Computed values

| Crystal | Space group | Theory | Remark | Result |
|---|---|---|---|---|
| Pd2CuGe | Fm-3m | r2SCAN | - | cell volume V (Z = 4) 222.1 Å³ |
| CsPbI2Br | Pnma | B3LYP | - | unit cell volume (20 atoms) 986.4 Å³ |
| cubic Tb3AlSi3O12 | Ia-3 | r2SCAN | - | unit cell volume (152 atoms) 1705 Å³ |
| Li2MgO2 | P-3m1 | r2SCAN+rVV10 | - | unit cell volume (5 atoms) 41.80 Å³; volume per atom 8.360 Å³ |
| orthorhombic Bi14O14(TeO3)4TeSe2 | Fmm2 | r2SCAN+rVV10 | - | volume of the unit cell 3209 Å³; number of atoms in the cell 188; volume per atom 17.07 Å³ |
| monoclinic Ba2SbVO6 | Pm | PET-OMat-S (machine-learned potential) | doubtful: it relaxed to a cell whose proportions differ from the given one's by over 8% | unit cell volume 183.8 Å³; number of formula units Z 1 |
| hexagonal indium mononitride | - | revPBE+D3 | - | volume of the unit cell 62.90 Å³; number of formula units Z 2 |
| tetragonal Ba2Gd2O5 | P4mm | r2SCAN+rVV10 | - | unit cell volume (Z = 1) 167.2 Å³ |
| monoclinic Sn3Ge2Si3 | Cm | r2SCAN | - | volume of the unit cell 416.4 Å³; number of formula units Z 2; volume per atom 26.02 Å³ |
| orthorhombic Pt3Ga2Si4 | Imm2 | r2SCAN | - | volume of the conventional unit cell (18 atoms) 293.6 Å³; volume per atom 16.31 Å³ |
| orthorhombic BaSrPdAu | Amm2 | r2SCAN | - | unit cell volume 242.4 Å³; number of atoms in the cell 8 |
| L12 ZrRh3 | Pm-3m | vdW-DF-cx | - | cell volume V (4 atoms) 59.88 Å³; volume per atom 14.97 Å³ |
| SnIr2TeS2 | P21 | r2SCAN+rVV10 | - | unit cell volume (Z = 2) 222.8 Å³ |
| ZrMoGa | Imma | r2SCAN | - | volume of the unit cell (Z = 4) 211.0 Å³ |
| orthorhombic MnRh3 | Cmmm | r2SCAN | - | volume of the unit cell (8 atoms) 110.0 Å³ |
| Ca4PTe2Cl | I4/mmm | PET-OMAD-S (machine-learned potential) | - | unit cell volume 452.8 Å³; number of atoms in the cell 16 |
| tetragonal zinc metaborate | I-4 | r2SCAN | - | conventional cell volume 116.1 Å³; number of atoms in the cell 14 |
| monoclinic In2Al4P3As3 | Cm | r2SCAN | - | volume of the conventional unit cell (24 atoms) 559.0 Å³; volume per atom 23.29 Å³ |
| monoclinic Cu2HgSiSeTe3 | Cm | AM05 | - | unit cell volume (16 atoms) 429.1 Å³ |
| tetragonal YNi2P2 | I4/mmm | PBE | - | cell volume V (Z = 2) 141.5 Å³ |
| rhombohedral GaSbSe2Te | R3m | LDA | - | unit cell volume (hexagonal axes, 15 atoms) 368.4 Å³ |
| monoclinic Sc2Nb3C4 | C2/m | PBEsol | - | cell volume V 227.3 Å³; number of atoms in the cell 18; volume per atom 12.63 Å³ |
| trigonal Hf5Te6 | P-3m1 | r2SCAN+rVV10 | - | unit cell volume 273.7 Å³; number of atoms in the cell 11 |
| orthorhombic YRuSi | Pnma | r2SCAN | - | unit cell volume (Z = 4) 214.2 Å³; volume per atom 17.85 Å³ |
| monoclinic AuAsTe4 | P2/m | PBEsol | - | cell volume V 156.5 Å³; number of atoms in the cell 6 |
| orthorhombic Pd2Tl | Pnma | r2SCAN | - | unit cell volume 208.3 Å³; number of atoms in the cell 12 |
| cubic ordered Mg0.75Zn0.25S | P-43m | PET-OMAD-S (machine-learned potential) | - | unit cell volume (8 atoms) 173.6 Å³; volume per atom 21.70 Å³ |
| hexagonal Ta4Mo3 | P6/mmm | SCAN+rVV10 | - | unit cell volume (7 atoms) 119.8 Å³ |
| Sr2Cu4InGa3 | P-4m2 | r2SCAN | - | conventional cell volume 195.7 Å³; number of atoms in the cell 10 |
| zinc-blende gallium monoarsenide | - | PBEsol | - | conventional cell volume 181.4 Å³; number of atoms in the cell 8 |
| orthorhombic ThTc2Al10 | Cmcm | r2SCAN | - | volume of the conventional unit cell 867.4 Å³; number of formula units Z 4 |
| trigonal NiTeSe | P3m1 | PET-OMat-S (machine-learned potential) | - | cell volume V 61.25 Å³; number of atoms in the cell 3; volume per atom 20.42 Å³ |